First-principles data

Formula, Space group, Case, Theory, Remark, Result
La4InGa, C2/m, -, r²SCAN, -, log moment slope with log volume 1.39; hydrostatic bulk modulus 35.5 GPa
La2NiPd3As4, P-4m2, -, r²SCAN, -, quadrupole coupling size (Ni) 2.02 MHz; highest NQR line (Ni) 1.01 MHz
cubic monocalcium silicate perovskite, "Pm-3m, no. 221", +1% strain applied along the [001] axis, HSE, -, lowest optical phonon at the zone centre (negative if imaginary) 221.8 cm⁻¹
NiCu3Zn4, P4/mmm, -, r²SCAN, -, wavelength (dip in reflectance) 500 nm; reflectance (dip in reflectance) 48 %
MnNa2O2, "C2/c, no. 15", -, r2SCAN+U, -, electron density of states mass 0.40 m_e; effective density of conduction states at 300 K 6.3e+18 per cm³; distance to the next conduction band of its spin 1.16 eV; hole mass 25 m_e; hole density of states mass 16 m_e; effective density of valence states at 300 K 1.7e+21 per cm³
TaCo4Al3, I4/mmm, -, r²SCAN, -, net moment 0.3 μB per atom
Al3MnY3Ge2, "P-62m, no. 189", "neutral yttrium vacancy (VY), simulation box of 27 atoms", r²SCAN, not the ground state, density of states within about 0.4 eV of the Fermi level 0.408 states/eV per atom; spin polarisation near the Fermi level -26.39 %; largest spin moment on one atom 3.409 μB
Er3CuSnS7, P63, "Al on Sn's site, in the growth that favours it most", r2SCAN with HSE06 band edges, further charges may be stable, formation energy with Fermi level at valence band top (charge 0) 0.87 eV; formation energy with Fermi level at valence band top (charge -1) 1.32 eV